Calculated properties

compound, symmetry, method, result
Nd2HgO4, #12, r²SCAN, "rms displacement at 298 K (O, a) 0.081 Å; rms displacement at 298 K (O, b) 0.093 Å; rms displacement at 298 K (O, c) 0.082 Å"
Sm3Si6N11, #100, r²SCAN, "rms displacement at 298 K (Sm, c) 0.073 Å; rms displacement at 298 K (Sm, perpendicular to c) 0.060 Å; rms displacement at 298 K (Si, c) 0.053 Å; rms displacement at 298 K (Si, perpendicular to c) 0.053 Å; rms displacement at 298 K (N, c) 0.066 Å; rms displacement at 298 K (N, perpendicular to c) 0.070 Å"
Ti3GaC2 MAX phase, -, r²SCAN, "rms displacement at 298 K (Ti, c) 0.053 Å; rms displacement at 298 K (Ti, perpendicular to c) 0.053 Å; rms displacement at 298 K (Ga, c) 0.061 Å; rms displacement at 298 K (Ga, perpendicular to c) 0.108 Å; rms displacement at 298 K (C, c) 0.063 Å; rms displacement at 298 K (C, perpendicular to c) 0.058 Å"
Y3AgO6, #2, r²SCAN, "rms displacement at 298 K (O, a) 0.080 Å; rms displacement at 298 K (O, b) 0.075 Å; rms displacement at 298 K (O, c) 0.081 Å"
CaScAlSiO6, #14, r²SCAN, "rms displacement at 298 K (Ca, a) 0.082 Å; rms displacement at 298 K (Ca, b) 0.076 Å; rms displacement at 298 K (Ca, c) 0.089 Å; rms displacement at 298 K (Sc, a) 0.063 Å; rms displacement at 298 K (Sc, b) 0.064 Å; rms displacement at 298 K (Sc, c) 0.067 Å"
CoMnCrO4, #91, r2SCAN+U, "rms displacement at 298 K (Co, c) 0.055 Å; rms displacement at 298 K (Co, perpendicular to c) 0.055 Å; rms displacement at 298 K (Mn, c) 0.072 Å; rms displacement at 298 K (Mn, perpendicular to c) 0.071 Å; rms displacement at 298 K (Cr, c) 0.059 Å; rms displacement at 298 K (Cr, perpendicular to c) 0.059 Å"
Ir4Si5, #11, r²SCAN, "rms displacement at 298 K (Ir, a) 0.056 Å; rms displacement at 298 K (Ir, b) 0.066 Å; rms displacement at 298 K (Ir, c) 0.054 Å; rms displacement at 298 K (Si, a) 0.066 Å; rms displacement at 298 K (Si, b) 0.064 Å; rms displacement at 298 K (Si, c) 0.063 Å"
6H-Ba3NiRu2O9, -, r2SCAN+U, "rms displacement at 298 K (Ba, c) 0.087 Å; rms displacement at 298 K (Ba, perpendicular to c) 0.079 Å; rms displacement at 298 K (Ni, c) 0.067 Å; rms displacement at 298 K (Ni, perpendicular to c) 0.068 Å; rms displacement at 298 K (Ru, c) 0.059 Å; rms displacement at 298 K (Ru, perpendicular to c) 0.059 Å"
Ca2Mg2As2O, I4/mmm, r²SCAN, "rms displacement at 298 K (Ca, c) 0.084 Å; rms displacement at 298 K (Ca, perpendicular to c) 0.089 Å; rms displacement at 298 K (Mg, c) 0.099 Å; rms displacement at 298 K (Mg, perpendicular to c) 0.086 Å; rms displacement at 298 K (As, c) 0.081 Å; rms displacement at 298 K (As, perpendicular to c) 0.077 Å"
double perovskite Sr2DySbO6, -, r²SCAN, "rms displacement at 298 K (Sr, a) 0.084 Å; rms displacement at 298 K (Sr, b) 0.087 Å; rms displacement at 298 K (Sr, c) 0.085 Å; rms displacement at 298 K (Dy, a) 0.060 Å; rms displacement at 298 K (Dy, b) 0.060 Å; rms displacement at 298 K (Dy, c) 0.061 Å"
CaIn2As2, #166, r2SCAN+rVV10, "rms displacement at 298 K (Ca, c) 0.113 Å; rms displacement at 298 K (Ca, perpendicular to c) 0.104 Å; rms displacement at 298 K (In, c) 0.103 Å; rms displacement at 298 K (In, perpendicular to c) 0.105 Å; rms displacement at 298 K (As, c) 0.108 Å; rms displacement at 298 K (As, perpendicular to c) 0.092 Å"
SrCa2SbN, #123, r²SCAN, "rms displacement at 298 K (N, c) 0.080 Å; rms displacement at 298 K (N, perpendicular to c) 0.085 Å"